AgCdCr4Se8 (space group F-43m, #216) by HSE06 => calculated VBM–CBM gap 0.00 eV
Ba2BiAlS5 (space group Cmc21, #36) by r2SCAN+rVV10 => zz component of the Bi electric-field-gradient tensor in its principal axis system -25.1 ×10²¹ V/m², EFG asymmetry parameter η at the Bi site 0.12, unsigned quadrupole coupling constant (QCC) of Bi 256 MHz, highest nuclear quadrupole resonance frequency of bismuth 42.6 MHz, zz component of the Al electric-field-gradient tensor in its principal axis system -1.58 ×10²¹ V/m², EFG asymmetry parameter η at the Al site 0.50